Simulation summary

AgTi3S6 (space group R-3) by BEEF-vdW -> density of states within about 0.2 eV of the Fermi level 0.471 states/eV per atom
CdCu2O4 (space group I41/a), electron transport by HSE06 + SOC -> highest power factor over relaxation time (300 K) 6.3 ×10¹⁰ W/(m K² s), highest power factor over relaxation time (600 K) 16 ×10¹⁰ W/(m K² s), highest power factor over relaxation time (900 K) 25 ×10¹⁰ W/(m K² s)
La5As2O10Cl (space group C2/m) by r2SCAN shifted to the HSE06 gap -> refractive index at 589 nm (at 5° from c) 1.99, refractive index at 589 nm (along b) 2.04, refractive index at 589 nm (nearly perpendicular to the bc plane) 2.06
AlTi4AsN2 (space group P-6m2) by r2SCAN -> bulk modulus 172 GPa
W2NbS5Te, neutral missing W atom (next to 4 S and 2 Te) in a sheet, 27-atom cell, from the pure elements by HSE06 (remark: doubtful: it includes the strain energy of another functional's geometry) -> defect formation energy 5.07 eV
Hg5N4 (space group C2/m) by r2SCAN+rVV10 -> states at Fermi level with spin-orbit coupling 0.013 per eV per atom
inverse spinel SnZn2O4 (space group Imma), H interstitial defect by DD-RSH-CAM -> transition level above valence band (+1/0) 4.28 eV, transition level below conduction band (+1/0) 0.03 eV
LaYGaSi (space group Amm2) by r2SCAN -> shear modulus 47.0 GPa, Young's modulus 115 GPa, Poisson ratio 0.22, density 5.41 g/cm³, hydrostatic bulk modulus 68.9 GPa, universal anisotropy index 0.25
TaWMoN3 (space group P3), Sb substituting for Mo, 1 in 6 by r2SCAN -> lattice constant a 5.186 Å, lattice constant c 2.911 Å, mean distance from the doped site to its 6 nearest neighbours 2.327 Å, change in volume per atom 2.510 %
Hf4C2AsSe (space group P-6m2) by r2SCAN -> states at Fermi level with spin-orbit coupling 0.31 per eV per atom
RuCoBaP2 (space group I-4m2) by r2SCAN -> energy of formation -0.96 eV per atom
ScV6Ge6 (space group P6/mmm) by r2SCAN -> volume 15.0 Å³ per atom